Computed values

| Formula | Space group | Theory | Result |
|---|---|---|---|
| MgBeTi2V2O8 | #20 | r²SCAN+U | unit cell volume (56 atoms) 555.0 Å³; volume per atom 9.910 Å³ |
| Rb2CaH4 | #139 | r²SCAN | unit cell volume 296.8 Å³; number of formula units Z 2 |
| CrMoN2 | #164 | PET-OMat-S (machine-learned potential) | unit cell volume 37.01 Å³; number of atoms in the cell 4; volume per atom 9.252 Å³ |
| MoRu4Al3 | #123 | LDA | unit cell volume 106.4 Å³; number of formula units Z 1 |
| Tl2V2Cl5F | #123 | r²SCAN+U | unit cell volume 229.6 Å³; number of formula units Z 1 |
| Zr4V3CrAs4 | #47 | r²SCAN | unit cell volume 202.3 Å³; number of formula units Z 1; volume per atom 16.86 Å³ |
| Fe5NiSi2 | P-4m2 | AM05 | unit cell volume 84.75 Å³; number of atoms in the cell 8 |
| omeiite (OsAs2) | #58 | r²SCANh | unit cell volume 101.2 Å³; number of formula units Z 2; volume per atom 16.87 Å³ |